{"formula": "Cu2Ta3NbSb6", "sg": "Fmm2", "xc": "r2SCAN meta-GGA", "volume of the unit cell [Å³]": 947.8, "number of formula units Z": 4}
{"formula": "SrPd3Cu2", "sg": "P6/mmm, no. 191", "xc": "SCAN", "volume of the unit cell [Å³]": 103.8, "number of atoms in the cell": 6, "volume per atom [Å³]": 17.30}
{"formula": "Rb2KPaSe4", "sg": "P2/m, no. 10", "xc": "r²SCAN+rVV10", "volume of the unit cell [Å³]": 267.0, "number of atoms in the cell": 8, "volume per atom [Å³]": 33.38}
{"formula": "CdZn2STe2", "sg": "I-4m2, no. 119", "xc": "DFT (PBEsol)", "volume of the unit cell [Å³]": 319.4, "number of formula units Z": 2}
{"formula": "Hf2MoTl", "sg": "Cmmm, no. 65", "xc": "HSE03", "volume of the unit cell (8 atoms) [Å³]": 162.5}
{"formula": "Y2ScInN4", "sg": "R-3m, no. 166", "xc": "PET-OMAD-S (machine-learned potential)", "volume of the unit cell (hexagonal axes) [Å³]": 312.8, "number of formula units Z": 3}
{"formula": "CdZnTe2", "sg": "P-4m2, no. 115", "xc": "DFT (PBE)", "volume of the unit cell [Å³]": 131.0, "number of formula units Z": 1}
{"formula": "Ca4Ga2Al", "sg": "R-3m, no. 166", "xc": "r²SCAN+SOC", "volume of the unit cell (hexagonal axes) [Å³]": 582.9, "number of formula units Z": 3, "volume per atom [Å³]": 27.76}